Simulation summary

r²SCAN gives HfMnF6 (Fm-3m) a D_calc of 4.17 g cm⁻³, an energy relative to the most stable decomposition products of 2 meV per atom and an E_coh of 5.49 eV atom⁻¹. Measurements on it find a density of 4.25 g/cm³ (X-ray density, X-ray powder diffraction).